Calculated properties

[r2SCAN+rVV10 with HSE06 band edges] ordered Mg0.2Cd0.8S [I-4], S-on-Cd antisite defect (S_Cd), at the allowed chemical potentials that minimize its formation energy: charge-state +3 formation energy (EF at the VB maximum) = 1.56 eV, charge-state +2 formation energy (EF at the VB maximum) = 1.12 eV, charge-state +1 formation energy (EF at the VB maximum) = 1.41 eV, charge-state 0 formation energy (EF at the VB maximum) = 2.21 eV, charge-state -1 formation energy (EF at the VB maximum) = 3.96 eV, charge-state -2 formation energy (EF at the VB maximum) = 6.07 eV
[r2SCAN with HSE06 band edges] zirconia [P42/nmc], native O interstitial (O_i), at the allowed chemical potentials that minimize its formation energy: charge-state +3 formation energy (EF at the VB maximum) = -0.35 eV, charge-state +2 formation energy (EF at the VB maximum) = 0.04 eV, charge-state +1 formation energy (EF at the VB maximum) = 2.05 eV, charge-state 0 formation energy (EF at the VB maximum) = 3.10 eV, charge-state -1 formation energy (EF at the VB maximum) = 5.84 eV
[r2SCAN with HSE06 band edges] Al1 Cu1 Se4 Zn2 [I-42m], Al vacancy (V_Al), at the allowed chemical potentials that minimize its formation energy (remark: further charges may be stable): charge-state +3 formation energy (EF at the VB maximum) = 2.30 eV, charge-state +2 formation energy (EF at the VB maximum) = 2.12 eV, charge-state +1 formation energy (EF at the VB maximum) = 2.47 eV, charge-state 0 formation energy (EF at the VB maximum) = 2.10 eV, charge-state -2 formation energy (EF at the VB maximum) = 3.71 eV, charge-state -3 formation energy (EF at the VB maximum) = 5.41 eV
[r2SCAN with HSE06 band edges] tetragonal strontium stannate [I4/mcm], native Sr interstitial (Sr_i), at the allowed chemical potentials that minimize its formation energy (remark: further charges may be stable): charge-state +2 formation energy (EF at the VB maximum) = 0.78 eV, charge-state +1 formation energy (EF at the VB maximum) = 4.21 eV, charge-state 0 formation energy (EF at the VB maximum) = 7.67 eV